Calculated properties

Formula, Space group, Method, Result
ZrIr, Pm-3m, HSEsol, cell volume 34.76 Å³; number of atoms in the cell 2
La₄Se₃SF₄, Fmm2, vdW-DF2, volume of the unit cell (Z = 4) 1085 Å³
Ba₂CaI₆, Fm-3m, r2SCAN+rVV10, unit cell volume (36 atoms) 1479 Å³
MgSc₂In, C2/m, PET-MAD-S 1.6 (machine-learned potential), unit cell volume (Z = 2) 180.3 Å³
Na2C2O4, P-1, HSE06 hybrid DFT, cell volume (8 atoms) 98.24 Å³
L12 TiIr3, Pm-3m, r2SCAN meta-GGA, unit cell volume 57.08 Å³; number of atoms in the cell 4
Tl₂ZnSnO₆, Ibca, r2SCAN meta-GGA, unit cell volume (80 atoms) 1061 Å³; volume per atom 13.26 Å³
Li₃Ag₂F₅, Immm, DFT (PBEsol), volume of the conventional unit cell 209.2 Å³; number of formula units Z 2
NaO, Pm-3m, DFT (PBE), unit-cell volume 23.43 Å³; number of atoms in the cell 2
TlGaSeTe, R3m, PET-OMat-S+D3(BJ) (machine-learned potential), "conventional cell volume (hexagonal axes, Z = 3) 354.7 Å³"
Co₂Rh₄Ir₃, C2/m, r2SCAN meta-GGA, volume of the conventional unit cell (18 atoms) 240.8 Å³
NbSn, P2₁3, optPBE-vdW, volume of the conventional unit cell 164.8 Å³; number of formula units Z 4
FePI, Pmn2₁, DFT (PBEsol), unit cell volume 106.0 Å³; number of formula units Z 2
β-Mn2V2O7, C2/m, DFT (PBE), unit cell volume (22 atoms) 277.9 Å³
ordered AlAs₀.₄Sb₀.₆, I-4m2, PET-OMAD-S+D3(BJ) (machine-learned potential), conventional cell volume 514.1 Å³; number of atoms in the cell 20
SrHg₂In₂, I4/mmm, HSE12s, conventional cell volume (10 atoms) 274.8 Å³
In₄Te₂SeS, R3m, DFT-LDA, unit-cell volume (hexagonal axes) 715.9 Å³; number of formula units Z 3
Mg₂Au₂Sn, P-3m1, r2SCAN meta-GGA, unit cell volume (5 atoms) 105.2 Å³
YAl₂Ge₂, P-3m1, r2SCAN meta-GGA, unit cell volume 103.5 Å³; number of formula units Z 1
Mo₂S₃Se, P3m1, PBE+D3(BJ), unit cell volume 107.0 Å³; number of formula units Z 1
La8Ta6SiTeO32, P1, r2SCANh, cell volume V (Z = 1) 637.9 Å³
Mg₂CdCaS₄, Cm, DFT (PBE), conventional cell volume (16 atoms) 421.7 Å³
CoGaGe₂, R-3m, r2SCAN meta-GGA, unit-cell volume (hexagonal axes) 385.9 Å³; number of formula units Z 6
CaPbHfTiO6, Pm, DFT (PBEsol), unit cell volume (Z = 1) 131.4 Å³